First-principles data

Within r2SCAN, monoclinic Pd5Te2 (C2/c, no. 15) is found to have a ρ × λ (worst axis) of 25.5 ×10⁻¹⁶ Ω m².